Calculated properties

[r2SCAN+rVV10] KCoUTe3 (space group Cmcm, orthorhombic): unit-cell volume = 757.2 Å³, number of formula units Z = 4, volume per atom = 31.55 Å³
[SevenNet-0 (machine-learned potential)] D019 Ni3Sn: unit-cell volume = 103.2 Å³, number of atoms in the cell = 8, volume per atom = 12.91 Å³
[PBEsol] 4H-Ge: unit-cell volume = 182.4 Å³, number of atoms in the cell = 8
[r²SCAN] CuAu-ordered CuGaSe2: unit-cell volume = 87.16 Å³, number of formula units Z = 1
[SevenNet-l3i5 (machine-learned potential)] TaNbCo4Al2 (space group P4/mmm, tetragonal): unit-cell volume = 106.2 Å³, number of formula units Z = 1
[PBEsol] BaPbCr2O8 (space group I-4, tetragonal): unit-cell volume (Z = 2) = 350.8 Å³, volume per atom = 14.62 Å³
[PBEsol] YSc3Si6Ge6 (space group Cm, monoclinic): unit-cell volume (32 atoms) = 563.3 Å³
[r²SCAN] TaP (space group P-6m2, hexagonal): unit-cell volume (2 atoms) = 31.61 Å³
[optB88-vdW] B2 RbBr: unit-cell volume (Z = 1) = 68.97 Å³
[r²SCAN] Y2Ge3O9 (space group P6_3/m, hexagonal): unit-cell volume = 404.9 Å³, number of atoms in the cell = 28, volume per atom = 14.46 Å³
[HSE06] NiPbCl6 (space group R-3, rhombohedral): unit-cell volume (hexagonal axes) = 598.6 Å³, number of formula units Z = 3
[r2SCAN+U+rVV10] MoBr2F2 (space group Cmce, orthorhombic): unit-cell volume (20 atoms) = 465.2 Å³